* Co₂Lu₂Mg₃Y₂ (space group Pm): PET-OMat-S (machine-learned potential) energy relative to the P2/m order -6.393 meV/atom